Calculated properties

WCo2Pt intermetallic in #119 / PBEsol+DMFT / linear specific heat coefficient γ 20.736 mJ/(mol K²)
Mg3Ta2Al18 in Fd-3m / r2SCAN meta-GGA / vibrational entropy S_vib at T = 50 K 30 J/(mol K) / vibrational entropy S_vib at T = 100 K 152 J/(mol K) / vibrational entropy S_vib at T = 200 K 414 J/(mol K) / vibrational entropy S_vib at T = 298 K 610 J/(mol K) / vibrational entropy S_vib at T = 600 K 987 J/(mol K) / vibrational entropy S_vib at T = 1000 K 1276 J/(mol K)
Mg4Se7O in #146 / r2SCAN meta-GGA / mean linear expansion coefficient α at 300 K 12.90 10⁻⁶/K / Grüneisen constant γ at 300 K 1.163 / constant-pressure heat capacity at 300 K 278.9 J/(mol K) / S(298.15 K) 387.8 J/(mol K)
tantalum niobium nitride (TaNb2N3) in #155 / GGA-PBEsol / lowest optical phonon frequency at Γ (imaginary shown as negative) 246.9 1/cm / constant-pressure heat capacity at 300 K 110.10 J/(mol K) / S(298.15 K) 89.82 J/(mol K)
TiPd3Al intermetallic in #63 / r2SCAN meta-GGA / energy above hull (E_hull) 0.0 meV/atom / cohesive energy (E_coh) 4.88 eV atom⁻¹ / N(EF) 0.54 per eV per atom / γ_bare 6.40 mJ/(mol K²) / mass density 8.82 g cm⁻³
Y6As2TeSe3 in #12 / r²SCAN+rVV10 / energy above hull (E_hull) 26 meV/atom / cohesive energy (E_coh) 5.49 eV atom⁻¹ / N(EF) 0.32 per eV per atom / γ_bare 9.1 mJ/(mol K²) / mass density 5.84 g cm⁻³ / formation enthalpy with spin-orbit coupling -1.926 eV atom⁻¹
Nb3Co5 intermetallic in #65 / r2SCAN meta-GGA / energy above hull (E_hull) 65 meV/atom / cohesive energy (E_coh) 5.40 eV atom⁻¹ / N(EF) 0.52 per eV per atom / γ_bare 9.68 mJ/(mol K²) / mass density 8.79 g cm⁻³
Y2NiRuAl4 intermetallic in #38 / r2SCAN meta-GGA / energy above hull (E_hull) 38 meV/atom / cohesive energy (E_coh) 4.85 eV atom⁻¹ / N(EF) 0.51 per eV per atom / γ_bare 9.60 mJ/(mol K²) / mass density 5.05 g cm⁻³
tantalum nitride (TaN) in #6 / r²SCAN, harmonic, at constant volume / lattice specific heat at 298 K in the harmonic approximation (r2SCAN) 36.4 J/(mol K); vs observed: TaN (phase not stated): heat capacity 41 J/(mol K)
PbSb2O6-type CaSb2O6 in #162 / r2SCAN meta-GGA / vibrational entropy S_vib at T = 50 K 9.0 J/(mol K) / vibrational entropy S_vib at T = 100 K 36.9 J/(mol K) / vibrational entropy S_vib at T = 200 K 100.8 J/(mol K) / vibrational entropy S_vib at T = 298 K 158.4 J/(mol K) / vibrational entropy S_vib at T = 600 K 289.8 J/(mol K) / vibrational entropy S_vib at T = 1000 K 398.7 J/(mol K)
Ti3CuIn in C2/m / r2SCAN meta-GGA / energy above hull (E_hull) 49 meV/atom / cohesive energy (E_coh) 4.22 eV atom⁻¹ / N(EF) 0.51 per eV per atom / γ_bare 6.05 mJ/(mol K²) / mass density 6.31 g cm⁻³
strontium palladium sulfide (SrPdS2) in #141 / r²SCAN+rVV10, harmonic, at constant volume / lattice specific heat at 298 K in the harmonic approximation (r2SCAN) 91.6 J/(mol K)